Simulation summary

When FeCoB2 (Pmc21) is calculated with r2SCAN, the α_V/3 at room temperature (r2SCAN, full QHA) is 9.4 10⁻⁶/K and the proportion of the positive part of the thermal expansion coefficient α at room temperature cancelled by phonons with Grüneisen parameter γ < 0, from the r2SCAN functional is 0.00 %.
When Sc4Ir2Pd (I4/mmm) is calculated with r2SCAN, the α_V/3 at room temperature (r2SCAN, full QHA) is 8.7 10⁻⁶/K, the proportion of the positive part of the thermal expansion coefficient α at room temperature cancelled by phonons with Grüneisen parameter γ < 0, from the r2SCAN functional is 1 % and the r2SCAN mismatch in average coefficient of linear thermal expansion at room temperature against a target of 21 × 10⁻⁶/K is 12.7 10⁻⁶/K.
We ran r2SCAN on Sc6Fe16Ga7Ge (Fm-3m) and found that its α_V/3 at room temperature (r2SCAN, full QHA) is 9.1 10⁻⁶/K, its proportion of the positive part of the thermal expansion coefficient α at room temperature cancelled by phonons with Grüneisen parameter γ < 0, from the r2SCAN functional is 14 % and its estimated high-temperature thermal pressure coefficient (r2SCAN) is 2.96 MPa/K.